1. Pb(110) [Fm$\bar{3}$m]/Sr$_2$GeSe$_4$(010) [Ama2] interface, coincidence cell 3: r²SCAN+rVV10 closest atomic contact across the interface 2.95 Å, interface dipole Δ 0.602 eV
2. Y$_3$Al$_5$O$_{12}$(110) [Ia$\bar{3}$d]/PbS(110) [Fm$\bar{3}$m] interface: r²SCAN+rVV10 closest atomic contact across the interface 2.18 Å
3. BaTe$_2$(112) [I4/mcm]/SiO$_2$(100) [P4$_1$2$_1$2] interface: r²SCAN+rVV10 closest atomic contact across the interface 2.51 Å